Simulation summary

trigonal Ca2MgO3 (space group P-3m1), Mg-on-Ca antisite (Mg(Ca)), in the growth environment that most promotes this defect by r2SCAN with HSE06 band edges → formation energy with Fermi level in mid gap 0.28 eV
CdZnSe2 (space group I-42d), Cd on Zn's site, in the growth that favours it most by r2SCAN+rVV10 with HSE06 band edges → formation energy with Fermi level in mid gap 0.10 eV
tetragonal Ca2Ge7O16 (space group P-4b2), interstitial H (H(i)), in the growth environment that most promotes this defect by r2SCAN with HSE06 band edges → formation energy with Fermi level in mid gap 0.17 eV
spinel CdSc2Se4, N substituting for Se (N(Se)), in the growth environment that most promotes this defect by r2SCAN+rVV10 with HSE06 band edges → formation energy with Fermi level in mid gap 1.82 eV